CaPd5Si (P4/mmm)
functional: DFT-r2SCAN
Pd 4d electron count per atom (filled states): 9.4
Pd 4d-band center vs. E<sub>F</sub> (occupied states): -2.64 eV
Si 3p electron count per atom (filled states): 2.7
Si 3p-band center vs. E<sub>F</sub> (occupied states): -4.03 eV

Y<sub>2</sub>W<sub>4</sub>Ni<sub>3</sub>C<sub>3</sub> (C2/c)
functional: DFT-r2SCAN
Drude plasma frequency: 2.36 eV
Fermi-surface rms average of v<sub>F</sub>: 2.27 ×10⁵ m/s
ρ<sub>0</sub> × λ: 21.7 ×10⁻¹⁶ Ω m²
smallest intraband plasma frequency: 2.06 eV
maximum plasma energy ħω_p: 2.64 eV
figure of merit ρλ along the optimal transport axis: 17.8 ×10⁻¹⁶ Ω m²

Pb2Sn4Se5Te (P3m1)
functional: PET-OMAD-S (machine-learned potential)
arithmetic mean of the Voigt and Reuss shear moduli: 22.96 GPa
VRH Young's modulus: 59.03 GPa
elastic stiffness constant C<sub>11</sub>: 75.28 GPa
elastic stiffness constant C<sub>12</sub>: 22.73 GPa
elastic stiffness constant C<sub>13</sub>: 38.91 GPa
elastic stiffness constant C<sub>33</sub>: 61.76 GPa

hcp Lu(0001) on a tetragonal Mo<sub>5</sub>Si<sub>3</sub>(110) substrate
functional: r2SCAN+rVV10
W<sub>sep</sub>: 3.58 J m-2
shortest film–substrate distance: 2.74 Å
junction contact potential: -1.14 eV